{"compound": "FeIrN4", "space_group": "P21212", "method": "PET-OMat-S (machine-learned potential)", "shear modulus (Hill average) [GPa]": 183.6, "Young's modulus (Hill average) [GPa]": 454.8, "Poisson's ratio (Hill average)": 0.239, "longitudinal speed of sound in a polycrystal [km/s]": 7.359, "transverse speed of sound in a polycrystal [km/s]": 4.311, "elastic Debye temperature [K]": 696.7}
{"compound": "GaIn₂Lu₂N₅", "space_group": "R-3m", "method": "MACE-MPA-0 (machine-learned potential)", "shear modulus (Hill average) [GPa]": 85.34, "Young's modulus (Hill average) [GPa]": 218.4, "elastic constant C11 [GPa]": 308.7, "elastic constant C12 [GPa]": 121.3, "elastic constant C13 [GPa]": 78.06, "elastic constant C33 [GPa]": 317.7}
{"compound": "KLuFeCl6", "space_group": "P312", "method": "SevenNet-l3i5 (machine-learned potential)", "shear modulus (Hill average) [GPa]": 6.16, "Young's modulus (Hill average) [GPa]": 16.69, "elastic constant C11 [GPa]": 35.67, "elastic constant C12 [GPa]": 20.83, "elastic constant C13 [GPa]": 12.20, "elastic constant C33 [GPa]": 20.82}
{"compound": "C₂H₉N₄O₄Sb", "space_group": "Cc", "method": "SevenNet-0+D3(BJ) (machine-learned potential)", "shear modulus (Hill average) [GPa]": 7.55, "Young's modulus (Hill average) [GPa]": 19.90, "Poisson's ratio (Hill average)": 0.317}